First-principles data

Cs2NaFeF6 (Fm-3m) by r2SCAN+U -> heat capacity Cv at 50 K 64 J/(mol K), heat capacity Cv at 100 K 136 J/(mol K), heat capacity Cv at 200 K 201 J/(mol K), heat capacity Cv at 298 K 224 J/(mol K), heat capacity Cv at 600 K 243 J/(mol K), heat capacity Cv at 1000 K 247 J/(mol K)
MgAg6F12 (R-3, #148) by DFT-r2SCAN -> heat capacity Cv at 50 K 133 J/(mol K), heat capacity Cv at 100 K 268 J/(mol K), heat capacity Cv at 200 K 391 J/(mol K), heat capacity Cv at 298 K 431 J/(mol K), heat capacity Cv at 600 K 462 J/(mol K), heat capacity Cv at 1000 K 469 J/(mol K)
Mo2LaRbO8 (P4/nnc, #126) by DFT-r2SCAN -> heat capacity Cv at 50 K 62 J/(mol K), heat capacity Cv at 100 K 128 J/(mol K), heat capacity Cv at 200 K 196 J/(mol K), heat capacity Cv at 298 K 230 J/(mol K), heat capacity Cv at 600 K 275 J/(mol K), heat capacity Cv at 1000 K 289 J/(mol K)
Ti2Si (P-62m, #189) by DFT-r2SCAN -> heat capacity Cv at 50 K 6.3 J/(mol K), heat capacity Cv at 100 K 28.5 J/(mol K), heat capacity Cv at 200 K 55.2 J/(mol K), heat capacity Cv at 298 K 64.8 J/(mol K), heat capacity Cv at 600 K 72.0 J/(mol K), heat capacity Cv at 1000 K 73.8 J/(mol K)
YSbF8 (P2_1/m, #11) by DFT-r2SCAN -> heat capacity Cv at 50 K 43 J/(mol K), heat capacity Cv at 100 K 101 J/(mol K), heat capacity Cv at 200 K 171 J/(mol K), heat capacity Cv at 298 K 204 J/(mol K), heat capacity Cv at 600 K 236 J/(mol K), heat capacity Cv at 1000 K 244 J/(mol K)
Lu3Au3Sb4 (I-43d) by DFT-r2SCAN -> heat capacity Cv at 50 K 134 J/(mol K), heat capacity Cv at 100 K 207 J/(mol K), heat capacity Cv at 200 K 237 J/(mol K), heat capacity Cv at 298 K 244 J/(mol K), heat capacity Cv at 600 K 248 J/(mol K), heat capacity Cv at 1000 K 249 J/(mol K)
RhPSe (P2_13, #198) by DFT-r2SCAN -> heat capacity Cv at 50 K 8.4 J/(mol K), heat capacity Cv at 100 K 30.9 J/(mol K), heat capacity Cv at 200 K 56.4 J/(mol K), heat capacity Cv at 298 K 65.4 J/(mol K), heat capacity Cv at 600 K 72.3 J/(mol K), heat capacity Cv at 1000 K 73.8 J/(mol K)
BaGe(BO3)2 (R-3) by DFT-r2SCAN -> heat capacity Cv at 50 K 26 J/(mol K), heat capacity Cv at 100 K 63 J/(mol K), heat capacity Cv at 200 K 120 J/(mol K), heat capacity Cv at 298 K 157 J/(mol K), heat capacity Cv at 600 K 211 J/(mol K), heat capacity Cv at 1000 K 233 J/(mol K)